At the r²SCAN level, V4Rh3Ir2 (space group C2/m) shows a net spin moment of 0.0 μB per atom. According to r²SCANh, EuGa2Se4 (space group Fddd) has a net spin moment of 0.0 μB per atom. According to HSE03, NiPd2 (space group I4/mmm, no. 139) (spins alternating (001) planes) (remark: doubtful: the run may have ended in a false, metastable or unconverged electronic or spin state) has a net spin moment of 0.0 μB per atom. According to r²SCAN, PtPd2CuO6 (space group Cmmm, no. 65) has a net spin moment of 0.1 μB per atom. According to r²SCAN, ordered Hf0.5Ti0.5Au (space group C2/m, no. 12) (+2.4% uniaxial strain along [100]) has a net spin moment of 0.4 μB per atom. At the r²SCAN level, TaSbO5 (space group C2/c, no. 15) shows a net spin moment of 0.0 μB per atom. According to r²SCAN, LaPaC2 (space group R-3m) has a net spin moment of 0.0 μB per atom. According to r²SCAN+rVV10, TaCo2Te2 (space group Pnma, no. 62) has a net spin moment of 0.0 μB per atom. According to r²SCAN, Pt3Ni (space group Pmm2, no. 25) has a net spin moment of 0.5 μB per atom. According to BEEF-vdW, VTe2 (space group P63mc) (+2.25% biaxial strain in the (0001) plane, other dimensions held) (remark: doubtful) has a net spin moment of 0.4 μB per atom. At the r²SCAN level, Tb4IrAg (space group F-43m) (remark: 4f moments left out) shows a net spin moment of 0.0 μB per atom. At the HSE level, GdOCl (space group P4/nmm) shows a net spin moment of 2.3 μB per atom.